DFT results

Ba$_2$AuGeSi$_2$ in #69 | r²SCAN | sunlight absorbed by an opaque piece 57 % | daylight through a 10 nm film 32 % | width of hyperbolic range 0.00 eV | mean interband ε2 from 800 to 2500 nm 18
ScNbS$_4$ in #12 | r2SCAN+rVV10 | sunlight absorbed by an opaque piece 62 % | daylight through a 10 nm film 35 % | width of hyperbolic range 0.00 eV | mean interband ε2 from 800 to 2500 nm 5.2
KCd$_4$As$_3$ in #166 | r2SCAN+rVV10 | sunlight absorbed by an opaque piece 63 % | daylight through a 10 nm film 47 % | width of hyperbolic range 0.00 eV | mean interband ε2 from 800 to 2500 nm 3.5
NiZr2Te4 in Cm | r2SCAN+rVV10 | sunlight absorbed by an opaque piece 55 % | daylight through a 10 nm film 33 % | width of hyperbolic range 0.00 eV | mean interband ε2 from 800 to 2500 nm 21
MgZrPt2Bi2 in I-42d | r²SCAN | sunlight absorbed by an opaque piece 53 % | daylight through a 10 nm film 21 % | width of hyperbolic range 0.00 eV | mean interband ε2 from 800 to 2500 nm 15
Ca$_2$RuSn$_3$ in #194 | r²SCAN | sunlight absorbed by an opaque piece 44 % | daylight through a 10 nm film 15 % | width of hyperbolic range 0.00 eV | mean interband ε2 from 800 to 2500 nm 20
BaCd$_2$SbAs in #156 | r2SCAN+rVV10 | sunlight absorbed by an opaque piece 61 % | daylight through a 10 nm film 29 % | width of hyperbolic range 0.00 eV | mean interband ε2 from 800 to 2500 nm 2.3
Ba$_3$CaSn$_3$ in #63 | r²SCAN | sunlight absorbed by an opaque piece 55 % | daylight through a 10 nm film 28 % | width of hyperbolic range 0.00 eV | mean interband ε2 from 800 to 2500 nm 11
LiBiSn$_2$Se$_4$ in #10 | r2SCAN+rVV10 | sunlight absorbed by an opaque piece 46 % | daylight through a 10 nm film 20 % | width of hyperbolic range 0.00 eV | mean interband ε2 from 800 to 2500 nm 18